PBEsol run on In3S (space group Imm2) finished: unit cell volume (8 atoms) = 202.5 Å³